We ran DFT-r2SCAN on Al3AgSr2 (Cm) and found that its interband ε_2 at 0.5 eV is 35, its interband ε_2 at 0.75 eV is 30, its interband ε_2 at 1 eV is 24, its interband ε_2 at 1.25 eV is 22, its interband ε_2 at 1.5 eV is 29 and its interband ε_2 at 2 eV is 23.
We ran DFT-r2SCAN on BiSc2 (P4/nmm) and found that its modulus of rigidity is 40.6 GPa, its Young's modulus is 101 GPa, its Poisson's ratio (μ) is 0.25, its ρ is 6.74 g/cm³, its K is 67.8 GPa and its A^U is 0.43.
When GaOsSc2 (P4/mmm) is calculated with DFT-r2SCAN, the maximum ρλ over the transport axes is 18.6 ×10⁻¹⁶ Ω m².
We ran DFT-r2SCAN on Au2Rh2Ca7 (Imm2) and found that its unscreened Drude ħω_p is 2.18 eV, its lowest principal unscreened plasma frequency is 2.06 eV, its lowest plasmon frequency is 8.94 eV, its plasmonic quality factor −ε_1/ε_2 at 633 nm is 0.39, its opaque-surface solar absorptance α_sol is 41 % and its VLT (10 nm film) is 35 %.
We ran r2SCAN+rVV10 on Ru2SnSe4 (P63/mmc) (remark: the magnetic order is undecided) and found that its maximum local magnetic moment is 0.10 μB, its magnetization is 0.04 T and its absolute spin polarisation at the Fermi level is 8 %.
We ran r2SCAN+rVV10 on Ba2PtSi (R3m) and found that its hyperbolic bandwidth is 0.00 eV and its mean imaginary part of the interband dielectric function from 800 to 2500 nm is 25.
We ran AM05 on Cu3Sc (P63/mmc) and found that its electronic density of states near the Fermi level (within about 0.2 eV) is 0.559 states/eV per atom.
We ran DFT-r2SCAN on In2RhCa8 (C2/m) and found that its atomic volume is 31.3 Å^3/atom.
When Al3Ga3As4Sb2 (P3m1) is calculated with DFT-HSE06, the theoretical E_g (direct) is 0.588 eV.
We ran r2SCAN+rVV10 on La4Sb2AsN2 (C2/m) and found that its mean imaginary part of the interband dielectric function from 800 to 2500 nm is 3.7.
When AlGaCu2Se2S2(001) (C2) (terminated by CuGaSe2 over CuAlS2 and, on the other side, terminated by CuAlS2 over CuGaSe2) is calculated with DFT-r2SCAN, the mean surface energy γ is 0.50 J/m^2 and the average isotropic surface stress (positive = tensile) is 0.4 N/m.
When NbMoN (P4/nmm) is calculated with PET-OMat-S (machine-learned potential), the second-order elastic constant C44 is 111.3 GPa, the highest phonon frequency at q = 0 for the cell used in the calculation is 567.7 cm⁻¹, the Poisson's ratio ν_H in the Hill approximation is 0.284, the polycrystalline longitudinal sound velocity is 7.263 km s⁻¹, the shear sound speed (polycrystalline) is 3.991 km s⁻¹ and the Debye temperature from elastic wave velocities is 568.3 K.
When Al4InN2As3 (I-4m2) is calculated with DFT-r2SCAN, the atomic volume is 17.7 Å^3/atom.
When AlY2Te (Cmcm) is calculated with r2SCAN+rVV10, the mean imaginary part of the interband dielectric function from 800 to 2500 nm is 19.
When La2MoN4 (P21/c) is calculated with r2SCAN shifted to the HSE06 gap, the direct-transition absorption onset at α = 1 × 10⁴ cm⁻¹ is 2.87 eV, the theoretical offset of the absorption onset above the band gap is 0.09 eV, the direct-transition absorption onset at α = 10 × 10⁴ cm⁻¹ is 3.37 eV, the α at 589 nm (direct transitions only) is 0.00 per μm and the ideal solar cell efficiency for a 0.5 μm thick absorber with direct absorption only is 6.1 %.
We ran r2SCAN+U on Pu2AgRb3O9 (P-3m1) and found that its 4p-projected electron count per Rb site in the occupied bands is 5.9, its centroid of the occupied Rb 4p PDOS (E_VBM = 0) is -9.06 eV, its 4d-projected electron count per Ag site in the occupied bands is 9.7, its centroid of the occupied Ag 4d PDOS (E_VBM = 0) is -1.82 eV, its 6d-projected electron count per Pu site in the occupied bands is 1.7 and its centroid of the occupied Pu 6d PDOS (E_VBM = 0) is -3.60 eV.
We ran r2SCAN+U on Ti4Cr3LaO12 (Im-3) and found that its slope of ln(magnetic moment) vs. ln(volume) is 0.11 and its K is 220 GPa.
When Cu2YS3 (C2/m) is calculated with DFT-r2SCAN, the ω_p is 2.11 eV, the square root of the mean-square Fermi velocity is 2.48 ×10⁵ m/s, the resistivity–mean free path product (ρλ) is 30.1 ×10⁻¹⁶ Ω m², the lowest plasma frequency ω_p is 1.59 eV, the maximum plasma frequency is 2.43 eV and the ρλ product along the best axis is 25.2 ×10⁻¹⁶ Ω m².
When Sc3PtZn2 (P-3m1) is calculated with PBEsol+SOC, the intrinsic resistivity at 300 K is 55.0 μΩ-cm.
We ran DFT-r2SCAN on RuScSi2 (Pnma) and found that its density of states at the Fermi energy is 0.51 per eV per atom.
We ran DFT-PBEsol on CSi3 (P-6m2) (+1.5% isotropic strain within the (0001) plane) and found that its electronic density of states near the Fermi level (within about 0.2 eV) is 0.184 states/eV per atom, its E(ε) − E(0) is 2.460 meV/atom and its mean in-plane normal stress in the tension-positive convention is 1.938 GPa.
When Al2PtPd (Fm-3m) is calculated with DFT-r2SCAN, the density of states at the Fermi level with spin-orbit coupling is 0.31 per eV per atom.
We ran DFT-r2SCAN on Se as a dilute alloying solute in hexagonal Laves phase Fe2Ti (remark: it replaces Fe) and found that its solution energy at the solubility limit is 1.55 eV and its relaxation volume ΔV_rel is 2.9 Å³ per solute atom.
We ran DFT-r2SCAN on Ag4Mg (I4/m) and found that its theoretical bandgap energy is 0.00 eV.
When UHg2Rb2Br6 (C2/m) is calculated with r2SCAN+rVV10 shifted to the HSE06 gap, the refractive index in the long-wavelength limit is 1.87, the electronic part of the relative permittivity (ε_el) is 3.50, the refractive index at a wavelength of 589 nm is 1.94, the long-wavelength birefringence is 0.058, the birefringence (λ = 589 nm) is 0.084 and the direct-transition absorption onset at α = 1 × 10⁴ cm⁻¹ is 2.93 eV.
When KHoS2(10-14) grown on ZrS3(001) is calculated with r2SCAN+rVV10, the work of separation is 0.300 J/m^2, the shortest interfacial contact distance is 3.26 angstrom and the interface dipole barrier is -0.125 eV.
We ran DFT-r2SCAN on Ga substituting for Si (5-fold site) in Sr2Pd4ZnSi3 (P-4m2) (6.67% Ga) and found that its lattice constant a is 4.361 angstrom, its lattice parameter c is 9.902 angstrom, its mean dopant–neighbour distance over the 5 closest atoms is 2.612 angstrom and its volumetric strain based on volume per atom is 0.470 %.
When α-TiNI (Pmmn) is calculated with r2SCAN+rVV10, the EFG tensor eigenvalue V_zz for Ti is 7.48 ×10²¹ V/m², the η of the EFG at Ti is 0.56, the Ti quadrupolar coupling constant C_Q (absolute value) is 44.7 MHz, the highest Ti NQR frequency is 9.25 MHz, the EFG tensor eigenvalue V_zz for N is -0.73 ×10²¹ V/m² and the η of the EFG at N is 0.63.
When ZrZnCu2Se4 (I-42m) is calculated with SevenNet-0 (machine-learned potential), the second-order elastic constant C44 is 18.20 GPa and the Poisson's ratio ν_H in the Hill approximation is 0.435.
When AlGa4P4As (Imm2) (+1.6% isotropic strain within the (010) plane) is calculated with DFT-PBEsol (remark: without LO-TO splitting), the maximum zone-center phonon frequency (no LO-TO splitting) is 438 cm⁻¹.
We ran DFT-r2SCAN on Ru2YbP2 (I4/mmm) and found that its reflectance at 450 nm is 44 %, its reflectance at 550 nm is 44 %, its reflectance at 633 nm is 46 % and its reflectance at 650 nm is 44 %.
When LaMnO3 (Pnma) is calculated with r2SCAN+U (remark: has imaginary modes; may be too low, without LO-TO splitting), the ω_max is 561 cm⁻¹.